DFT results

We ran r2SCAN+rVV10 with HSE06 band edges on an Er-on-In substitution in chalcopyrite-ordered InGaAs2 (defect formation energy minimized over growth conditions) and found that its formation energy with Fermi level at valence band top (charge 0) is 1.78 eV.

We ran r2SCAN+rVV10 with HSE06 band edges on S-site Cl (Cl_S) in dirubidium disulfide in P-62m (site 4h at 1/3 2/3 0.18, in the growth that favours it most) (remark: further charges may be stable) and found that its formation energy with Fermi level at valence band top (charge -1) is 2.02 eV.

When Zr on La's site in La3ZnAlS7 in P63 (in the growth that favours it most) is calculated with r2SCAN with HSE06 band edges (remark: further charges may be stable), the formation energy with Fermi level at valence band top (charge +1) is -0.46 eV and the formation energy with Fermi level at valence band top (charge 0) is 1.83 eV.

When Cd-site Tb (Tb_Cd) in wurtzite cadmium(II) telluride in P6_3mc (in the growth that favours it most) is calculated with r2SCAN+rVV10 with HSE06 band edges, the formation energy with Fermi level at valence band top (charge +1) is 0.05 eV, the formation energy with Fermi level at valence band top (charge 0) is 1.65 eV and the formation energy with Fermi level at valence band top (charge -1) is 3.86 eV.

When Au-site Ho (Ho_Au) in AuPS4 in P-1 (site 1h at 0.5 0.5 0.5, in the growth that favours it most) is calculated with r2SCAN+rVV10 with HSE06 band edges, the formation energy with Fermi level at valence band top (charge +1) is 1.25 eV, the formation energy with Fermi level at valence band top (charge 0) is 1.46 eV and the formation energy with Fermi level at valence band top (charge -2) is 4.87 eV.

We ran r2SCAN+rVV10 with HSE06 band edges on F on Te's site in Ag2SnTe2S in Cmc21 (in the growth that favours it most) and found that its formation energy with Fermi level at valence band top (charge +1) is 0.88 eV and its formation energy with Fermi level at valence band top (charge -1) is 1.40 eV.

We ran r2SCAN with HSE06 band edges on a Ga vacancy (V_Ga) in ordered In0.75Ga0.25P in P-43m (in the growth that favours it most) and found that its formation energy with Fermi level at valence band top (charge -3) is 5.98 eV.

We ran r2SCAN with HSE06 band edges on O-site F (F_O) in AgPtO2 in P2/m (site 2n at 0.41 0.5 0.77, in equilibrium with the phases into which the crystal would decompose) and found that its formation energy with Fermi level at valence band top (charge +1) is 0.95 eV and its formation energy with Fermi level at valence band top (charge 0) is 2.56 eV.

We ran r2SCAN+rVV10 with HSE06 band edges on a W vacancy (V_W) in ordered W0.875Mo0.125Se2 in P-6m2 (site 1a at 0 0 0, in the growth that favours it most) and found that its formation energy with Fermi level at valence band top (charge +2) is 4.21 eV, its formation energy with Fermi level at valence band top (charge +1) is 3.49 eV, its formation energy with Fermi level at valence band top (charge 0) is 3.48 eV, its formation energy with Fermi level at valence band top (charge -1) is 3.97 eV, its formation energy with Fermi level at valence band top (charge -2) is 4.94 eV and its formation energy with Fermi level at valence band top (charge -3) is 6.42 eV.

We ran r2SCAN with HSE06 band edges on Gd on Li's site in LiBO2 in I-42d (in the growth that favours it most) and found that its formation energy with Fermi level at valence band top (charge -4) is 41.58 eV.

When O-site F (F_O) in SrSn2Cl6·5H2O in C2/c (site 4e at 0 0.22 0.25, in equilibrium with the phases into which the crystal would decompose) is calculated with r2SCAN+rVV10 with HSE06 band edges, the formation energy with Fermi level at valence band top (charge +1) is -0.18 eV and the formation energy with Fermi level at valence band top (charge -1) is 4.17 eV.

We ran r2SCAN with HSE06 band edges on Sn-site Sb (Sb_Sn) in HfSnSi2O7 in C2 (in the growth that favours it most) (remark: further charges may be stable) and found that its formation energy with Fermi level at valence band top (charge +1) is -1.07 eV.

We ran r2SCAN with HSE06 band edges on a Hf vacancy (V_Hf) in Hf2N2S in Immm (in the growth that favours it most) and found that its formation energy with Fermi level at valence band top (charge +2) is 4.66 eV, its formation energy with Fermi level at valence band top (charge +1) is 6.19 eV, its formation energy with Fermi level at valence band top (charge 0) is 7.23 eV, its formation energy with Fermi level at valence band top (charge -3) is 10.33 eV and its formation energy with Fermi level at valence band top (charge -4) is 11.08 eV.

When Sn-site Sb (Sb_Sn) in stannite Cu2HgSnS4 (in the growth that favours it most) is calculated with r2SCAN with HSE06 band edges, the formation energy with Fermi level at valence band top (charge +1) is 0.30 eV, the formation energy with Fermi level at valence band top (charge 0) is 0.98 eV and the formation energy with Fermi level at valence band top (charge -1) is 1.91 eV.

We ran r2SCAN with HSE06 band edges on S-site F (F_S) in BiCdS2Br in C2/m (site 4i at 0.36 0 0.95, in the growth that favours it most) and found that its formation energy with Fermi level at valence band top (charge +1) is -1.00 eV, its formation energy with Fermi level at valence band top (charge 0) is 1.20 eV and its formation energy with Fermi level at valence band top (charge -1) is 3.41 eV.

When a Ge vacancy (V_Ge) in BaRh2Ge4S6 in Pbca (site 8c at 0.08 0.62 0.92, in the growth that favours it most) is calculated with r2SCAN with HSE06 band edges (remark: further charges may be stable), the formation energy with Fermi level at valence band top (charge +2) is 1.60 eV, the formation energy with Fermi level at valence band top (charge +1) is 1.54 eV, the formation energy with Fermi level at valence band top (charge 0) is 1.46 eV, the formation energy with Fermi level at valence band top (charge -1) is 3.12 eV and the formation energy with Fermi level at valence band top (charge -2) is 4.19 eV.

When Se on P's site in RuAsP in Pmn21 (in the growth that favours it most) is calculated with r2SCAN with HSE06 band edges (remark: further charges may be stable), the formation energy with Fermi level at valence band top (charge +1) is -0.26 eV.

We ran r2SCAN with HSE06 band edges on As-site Se (Se_As) in Cd2SiAs4 in Pnma (site 4c at 0.1 0.25 0.96, in the growth that favours it most) (remark: further charges may be stable) and found that its formation energy with Fermi level at valence band top (charge +1) is 0.57 eV and its formation energy with Fermi level at valence band top (charge 0) is 1.33 eV.

We ran r2SCAN with HSE06 band edges on O-site Cl (Cl_O) in cubic zirconium oxide sulfide (in the growth that favours it most) and found that its formation energy with Fermi level at valence band top (charge +1) is -0.31 eV and its formation energy with Fermi level at valence band top (charge 0) is 2.98 eV.

We ran r2SCAN+rVV10 with HSE06 band edges on antisite Te on the Hg sublattice (Te_Hg) in ordered Hg0.5Zn0.5Te in P-4m2 (in the growth that favours it most) and found that its formation energy with Fermi level at valence band top (charge +2) is 1.22 eV, its formation energy with Fermi level at valence band top (charge +1) is 1.27 eV, its formation energy with Fermi level at valence band top (charge 0) is 1.52 eV, its formation energy with Fermi level at valence band top (charge -1) is 2.56 eV and its formation energy with Fermi level at valence band top (charge -2) is 3.46 eV.

When S-site Se (Se_S) in arsenic(II) sulfide in Pbcn (site 8d at 0.12 0.07 0.67, in the growth that favours it most) is calculated with r2SCAN+rVV10 with HSE06 band edges, the formation energy with Fermi level at valence band top (charge 0) is -0.01 eV and the formation energy with Fermi level at valence band top (charge -2) is 2.85 eV.

We ran r2SCAN with HSE06 band edges on Cl on O's site in LuYO2(O2) in Cm (site 2a at 0.59 0 0.78, in equilibrium with the phases into which the crystal would decompose) and found that its formation energy with Fermi level at valence band top (charge +1) is 1.71 eV, its formation energy with Fermi level at valence band top (charge 0) is 3.95 eV and its formation energy with Fermi level at valence band top (charge -1) is 6.60 eV.

We ran r2SCAN with HSE06 band edges on Zn-site Ce (Ce_Zn) in ordered ZnSe0.5S0.5 in P-4m2 (in the growth that favours it most) and found that its formation energy with Fermi level at valence band top (charge +2) is 0.24 eV, its formation energy with Fermi level at valence band top (charge +1) is 0.25 eV, its formation energy with Fermi level at valence band top (charge 0) is 2.83 eV and its formation energy with Fermi level at valence band top (charge -1) is 5.75 eV.

We ran r2SCAN+rVV10 with HSE06 band edges on Sn on Mg's site in chalcopyrite MgSnAs2 in I-42d (in the growth that favours it most) and found that its formation energy with Fermi level at valence band top (charge +2) is -0.90 eV, its formation energy with Fermi level at valence band top (charge +1) is 0.14 eV, its formation energy with Fermi level at valence band top (charge 0) is 1.40 eV, its formation energy with Fermi level at valence band top (charge -1) is 3.27 eV and its formation energy with Fermi level at valence band top (charge -2) is 4.76 eV.